body-centered cubic elemental silver was studied in MACE-MPA-0 (machine-learned potential), where its volume of the unit cell (2 atoms) equals 36.52 Å³ and its volume per atom equals 18.26 Å³.

Within LAK, Hf2CSi (space group R-3m) is found to have a volume of the unit cell (hexagonal axes, 12 atoms) of 188.5 Å³.

NbSnS2Se2 (space group C2/m, no. 12) was studied in HSE06+D3(BJ), where its volume of the unit cell (12 atoms) equals 263.2 Å³.

Fe3IrN (space group Pm-3m) was studied in r²SCAN+rVV10, where its volume of the unit cell equals 55.96 Å³ and its number of formula units Z equals 1.